Calculated properties

| formula | space group | method | result |
|---|---|---|---|
| monoclinic K₂Mn₂C₁₂O₁₂·2H₂O | No. 14 | r2SCAN | cell volume (68 atoms) 763.6 Å³ |
| triclinic AgNi₃In | No. 2 | PET-OMat-S (machine-learned potential) | unit cell volume (10 atoms) 142.5 Å³ |